Simulation summary

Task: estimate the DFT (r2SCAN) result for FeRh₄Zn₂Ge (No. 123).
Answer: E_hull 2 meV/atom, atomization energy per atom 4.65 eV per atom, Fermi-level density of states 0.17 per eV per atom, Sommerfeld parameter γ from the bare DOS at E_F 3.28 mJ/(mol K²) and density 10.46 g/cm³

Q: What does DFT (r2SCAN) give for TiCuAu (No. 107)?
A: The E_hull is 0.0 meV/atom, the atomization energy per atom is 4.32 eV per atom, the Fermi-level density of states is 0.36 per eV per atom, the Sommerfeld parameter γ from the bare DOS at E_F is 2.55 mJ/(mol K²), the density is 11.35 g/cm³ and the ΔE_f with SOC is -0.347 eV per atom.

Task: estimate the DFT (r2SCAN) result for tantalum monophosphide (TaP) (No. 187).
Answer: E_hull 5 meV/atom, atomization energy per atom 6.69 eV per atom, Fermi-level density of states 0.14 per eV per atom, Sommerfeld parameter γ from the bare DOS at E_F 0.68 mJ/(mol K²), density 11.15 g/cm³ and ΔE_f with SOC -1.022 eV per atom
In experiments on TaP (NbAs type, I41md), the density is 10.9 g/cm³.

Task: estimate the r2SCAN+U result for Sr8Fe8O23 (I4/mmm).
Answer: E_hull 2 meV/atom, Fermi-level density of states 0.07 per eV per atom, Sommerfeld parameter γ from the bare DOS at E_F 6.2 mJ/(mol K²) and density 5.47 g/cm³

Q: What does DFT (r2SCAN) give for MgZr₂Al₃ (No. 166)?
A: The E_hull is 60 meV/atom, the atomization energy per atom is 4.40 eV per atom, the Fermi-level density of states is 0.46 per eV per atom, the Sommerfeld parameter γ from the bare DOS at E_F is 6.48 mJ/(mol K²) and the density is 4.30 g/cm³.

Q: What does DFT (r2SCAN) give for TbPdIn (P-62m)?
A: The E_hull is 0.0 meV/atom, the Fermi-level density of states is 0.82 per eV per atom, the Sommerfeld parameter γ from the bare DOS at E_F is 5.82 mJ/(mol K²) and the density is 9.67 g/cm³.

Task: estimate the DFT (r2SCAN) result for Y6GeAs3S2 (C2/m).
Answer: E_hull 16 meV/atom, atomization energy per atom 5.47 eV per atom, Fermi-level density of states 0.18 per eV per atom, Sommerfeld parameter γ from the bare DOS at E_F 5.2 mJ/(mol K²) and density 5.21 g/cm³

Task: estimate the DFT (r2SCAN) result for Y₂GaAl₂ (No. 12).
Answer: E_hull 73 meV/atom, atomization energy per atom 4.23 eV per atom, Fermi-level density of states 0.51 per eV per atom, Sommerfeld parameter γ from the bare DOS at E_F 6.00 mJ/(mol K²) and density 4.49 g/cm³

Task: estimate the DFT (r2SCAN) result for Au₁₄ZnIn (No. 123).
Answer: E_hull 11 meV/atom, atomization energy per atom 3.30 eV per atom, Fermi-level density of states 0.30 per eV per atom, Sommerfeld parameter γ from the bare DOS at E_F 11.5 mJ/(mol K²), density 17.39 g/cm³ and ΔE_f with SOC -0.064 eV per atom

Q: What does DFT (r2SCAN) give for Mn₃Ni (No. 139)?
A: The E_hull is 43 meV/atom, the atomization energy per atom is 3.69 eV per atom, the Fermi-level density of states is 0.59 per eV per atom, the Sommerfeld parameter γ from the bare DOS at E_F is 5.52 mJ/(mol K²) and the density is 6.95 g/cm³.

Task: estimate the r2SCAN+rVV10 result for Ba₅ScS₆ (No. 12).
Answer: E_hull 94 meV/atom, atomization energy per atom 5.12 eV per atom, Fermi-level density of states 0.23 per eV per atom, Sommerfeld parameter γ from the bare DOS at E_F 6.6 mJ/(mol K²) and density 4.37 g/cm³

Q: What does DFT (r2SCAN) give for Sc₅Ga (No. 8)?
A: The E_hull is 86 meV/atom, the atomization energy per atom is 4.02 eV per atom, the Fermi-level density of states is 0.58 per eV per atom, the Sommerfeld parameter γ from the bare DOS at E_F is 8.22 mJ/(mol K²) and the density is 3.56 g/cm³.

Q: What does r2SCAN+U give for TlNp₂Br₈ (No. 2)?
A: The E_hull is 52 meV/atom, the Fermi-level density of states is 0.31 per eV per atom, the Sommerfeld parameter γ from the bare DOS at E_F is 8.1 mJ/(mol K²), the density is 6.40 g/cm³ and the DOS at the Fermi level (SOC included) is 0.40 per eV per atom.

Task: estimate the r2SCAN+rVV10 result for Na₄Y₃PaSe₈ (No. 166).
Answer: E_hull 25 meV/atom, atomization energy per atom 4.73 eV per atom, Fermi-level density of states 0.33 per eV per atom, Sommerfeld parameter γ from the bare DOS at E_F 12.5 mJ/(mol K²), density 5.00 g/cm³ and ΔE_f with SOC -1.852 eV per atom

Q: What does DFT (r2SCAN) give for Zr3Rh2Au (P4/mmm)?
A: The E_hull is 88 meV/atom, the atomization energy per atom is 5.92 eV per atom, the Fermi-level density of states is 0.90 per eV per atom, the Sommerfeld parameter γ from the bare DOS at E_F is 12.72 mJ/(mol K²), the density is 10.17 g/cm³ and the ΔE_f with SOC is -0.706 eV per atom.

Task: estimate the DFT (r2SCAN) result for HfPdZn (Cmcm).
Answer: E_hull 0.0 meV/atom, atomization energy per atom 4.56 eV per atom, Fermi-level density of states 0.46 per eV per atom, Sommerfeld parameter γ from the bare DOS at E_F 3.21 mJ/(mol K²), density 11.48 g/cm³ and ΔE_f with SOC -0.585 eV per atom

Q: What does DFT (r2SCAN) give for BaAu₁₀In₂ (No. 69)?
A: The E_hull is 60 meV/atom, the atomization energy per atom is 3.41 eV per atom, the Fermi-level density of states is 0.25 per eV per atom, the Sommerfeld parameter γ from the bare DOS at E_F is 7.7 mJ/(mol K²), the density is 14.49 g/cm³ and the ΔE_f with SOC is -0.244 eV per atom.

Q: What does r2SCAN+rVV10 give for Ba4PdPtBr2 (P2/m)?
A: The E_hull is 0.0 meV/atom, the atomization energy per atom is 4.16 eV per atom, the Fermi-level density of states is 0.63 per eV per atom, the Sommerfeld parameter γ from the bare DOS at E_F is 11.92 mJ/(mol K²), the density is 5.88 g/cm³ and the ΔE_f with SOC is -1.334 eV per atom.

Task: estimate the DFT (r2SCAN) result for Cs₅Tl₉ (No. 189).
Answer: E_hull 0.0 meV/atom, atomization energy per atom 1.78 eV per atom, Fermi-level density of states 0.46 per eV per atom, Sommerfeld parameter γ from the bare DOS at E_F 15.3 mJ/(mol K²), density 6.89 g/cm³ and ΔE_f with SOC -0.235 eV per atom

Task: estimate the DFT (r2SCAN) result for Ti5Sb3Se (P63/mcm).
Answer: E_hull 64 meV/atom, atomization energy per atom 4.39 eV per atom, Fermi-level density of states 0.79 per eV per atom, Sommerfeld parameter γ from the bare DOS at E_F 16.65 mJ/(mol K²), density 6.86 g/cm³ and ΔE_f with SOC -0.659 eV per atom

Task: estimate the DFT (r2SCAN) result for DyPtSi (No. 62) (remark: 4f levels left out).
Answer: E_hull 9 meV/atom, Fermi-level density of states 0.41 per eV per atom, Sommerfeld parameter γ from the bare DOS at E_F 2.91 mJ/(mol K²), density 11.54 g/cm³ and ΔE_f with SOC -1.280 eV per atom

Task: estimate the DFT (r2SCAN) result for NbMnP₂ (No. 62).
Answer: E_hull 42 meV/atom, atomization energy per atom 4.90 eV per atom, Fermi-level density of states 0.29 per eV per atom, Sommerfeld parameter γ from the bare DOS at E_F 2.76 mJ/(mol K²) and density 5.94 g/cm³

Task: estimate the DFT (r2SCAN) result for Ba3Bi2RuO9 (P-3c1).
Answer: E_hull 20 meV/atom, atomization energy per atom 4.84 eV per atom, Fermi-level density of states 0.13 per eV per atom, Sommerfeld parameter γ from the bare DOS at E_F 4.7 mJ/(mol K²), density 7.58 g/cm³ and ΔE_f with SOC -1.944 eV per atom

Q: What does DFT (r2SCAN) give for Hf₃PTe₃ (No. 214)?
A: The E_hull is 0.0 meV/atom, the atomization energy per atom is 5.27 eV per atom, the Fermi-level density of states is 0.20 per eV per atom, the Sommerfeld parameter γ from the bare DOS at E_F is 3.22 mJ/(mol K²), the density is 9.16 g/cm³ and the ΔE_f with SOC is -1.082 eV per atom.

Task: estimate the DFT (r2SCAN) result for HfCu₄Ag (No. 216).
Answer: E_hull 0.0 meV/atom, atomization energy per atom 4.29 eV per atom, Fermi-level density of states 0.58 per eV per atom, Sommerfeld parameter γ from the bare DOS at E_F 8.16 mJ/(mol K²), density 10.92 g/cm³ and ΔE_f with SOC -0.151 eV per atom

Q: What does DFT (r2SCAN) give for TiPd₆Cu₅ (No. 65)?
A: The E_hull is 0.0 meV/atom, the atomization energy per atom is 4.36 eV per atom, the Fermi-level density of states is 0.34 per eV per atom, the Sommerfeld parameter γ from the bare DOS at E_F is 9.5 mJ/(mol K²) and the density is 10.29 g/cm³.

Q: What does DFT (r2SCAN) give for RhCuAuIn (Pmmm)?
A: The E_hull is 43 meV/atom, the atomization energy per atom is 4.03 eV per atom, the Fermi-level density of states is 0.21 per eV per atom, the Sommerfeld parameter γ from the bare DOS at E_F is 2.04 mJ/(mol K²), the density is 12.72 g/cm³ and the ΔE_f with SOC is -0.252 eV per atom.

Task: estimate the r2SCAN+U result for Am₅V₂O₁₂ (No. 12).
Answer: E_hull 13 meV/atom, Fermi-level density of states 0.46 per eV per atom, Sommerfeld parameter γ from the bare DOS at E_F 20.5 mJ/(mol K²), density 9.65 g/cm³ and ΔE_f with SOC -3.147 eV per atom

Q: What does DFT (r2SCAN) give for NbMn4Zn (F-43m)?
A: The E_hull is 132 meV/atom, the atomization energy per atom is 3.41 eV per atom, the Fermi-level density of states is 0.53 per eV per atom, the Sommerfeld parameter γ from the bare DOS at E_F is 7.50 mJ/(mol K²) and the density is 7.74 g/cm³.

Task: estimate the DFT (r2SCAN) result for La₄Ag₂Au₃ (No. 12).
Answer: E_hull 98 meV/atom, atomization energy per atom 4.13 eV per atom, Fermi-level density of states 0.83 per eV per atom, Sommerfeld parameter γ from the bare DOS at E_F 17.64 mJ/(mol K²), density 9.56 g/cm³ and ΔE_f with SOC -0.619 eV per atom

Q: What does DFT (r2SCAN) give for Ca₃Mg₂Al₄ (No. 12)?
A: The E_hull is 78 meV/atom, the atomization energy per atom is 2.88 eV per atom, the Fermi-level density of states is 0.33 per eV per atom, the Sommerfeld parameter γ from the bare DOS at E_F is 7.02 mJ/(mol K²) and the density is 2.11 g/cm³.

Task: estimate the DFT (r2SCAN) result for Tc3NiP4 (Pm).
Answer: E_hull 0.0 meV/atom, atomization energy per atom 5.25 eV per atom, Fermi-level density of states 0.23 per eV per atom, Sommerfeld parameter γ from the bare DOS at E_F 4.32 mJ/(mol K²) and density 7.47 g/cm³